Computed values

Q: What does r²SCAN give for a neutral missing Zn atom in Ba2Zn4GaSi3 (space group P-4m2, No. 115) (Wyckoff site 2g, x = 0, y = 0.5, z = 0.63, zinc-rich environment) (remark: ends as Ga on Zn's site beside a vacancy of Ga)?
A: The unrelaxed defect formation energy is 1.71 eV.

Task: estimate the r²SCAN result for a neutral missing Fe atom in Ti5FeNi4 (space group P4/mmm, No. 123) (Fe-rich conditions) (remark: Another defect let the crystal relax to a form that is 6 meV per atom lower, so the crystal may be unstable, though in a metal so small a gain may come from the sampling of k-points).
Answer: unrelaxed defect formation energy 1.49 eV and change in total magnetization 1.6 μB

Task: estimate the r²SCAN result for a neutral missing Cu atom in ScCu4In (space group F-43m, No. 216) (Cu-rich conditions).
Answer: unrelaxed defect formation energy 1.36 eV and change in total magnetization 0.0 μB

Task: estimate the r²SCAN result for a neutral missing Si atom in YFe4Si2 (space group Pnnm, No. 58) (Si-rich conditions).
Answer: unrelaxed defect formation energy 3.36 eV and change in total magnetization 0.9 μB